DFT results

At the r²SCAN level, orthorhombic Pt2AlCrO8 (platinum aluminum chromium oxide) in Immm (for T = 300 K) shows a median free path (heat carriers) of 110 nm, a median speed (heat carriers) of 3.8 km/s and a median lifetime (heat carriers) of 27 ps.

According to r²SCAN+U and HSE06, triclinic Mg2MnTaO6 (magnesium manganese tantalum oxide) in P1 has a static dielectric constant of 18.4.

At the r²SCAN level, tetragonal Ca2RuPtN (calcium ruthenium platinum nitride) in P4/mmm shows a unscreened plasma energy of free electrons of 6.18 eV, a least unscreened plasma energy over polarisations of 5.77 eV, a lowest plasmon of 11.91 eV, a plasmonic quality −ε1/ε2 at 633 nm of 1.4, a sunlight absorbed by an opaque piece of 29 % and a daylight through a 10 nm film of 47 %.

At the revPBE+D3 level, Cs in Im-3m shows a magnetic moment of 0.00 μB/atom.

At the r²SCAN+rVV10 level, HfZrS6 in Pm shows a field gradient Vzz (Hf) of -3.08 ×10²¹ V/m², a field gradient's asymmetry (Hf) of 0.20, a quadrupole coupling size (Hf) of 251 MHz, a highest NQR line (Hf) of 53.6 MHz, a field gradient Vzz (Zr) of 0.81 ×10²¹ V/m² and a field gradient's asymmetry (Zr) of 0.39.

According to r²SCAN, β-MgMoO4 in C2/m has an elongation of the equilibrium shape of 1.67, a flatness of the equilibrium shape of 1.03, a share of the equilibrium shape on its main form of face of 74 %, a mean surface energy of the equilibrium shape of 0.37 J/m², a formation energy of a 5 nm particle of -2.459 eV per atom and a sphericity of the equilibrium shape of 0.786.

According to PET-OMat-S (machine-learned potential), tetragonal Ta-Ni-Co compound Ta4NiCo in I422 has a lowest optical phonon at the zone centre (negative if imaginary) of 96.67 cm⁻¹.

According to r²SCAN, EuGa2Si2O8 in P-3 (at 300 K) has a lattice thermal conductivity of 2.7 W/(m K), an isotopically pure lattice thermal conductivity of 2.7 W/(m K), a lattice thermal conductivity in 100 nm grains of 2.1 W/(m K), a lattice thermal diffusivity of 1.3 mm²/s, an isochoric heat capacity of 2.02 MJ/(m³ K) and a heat capacity weighted anharmonic linewidth percent of frequency of 2.7.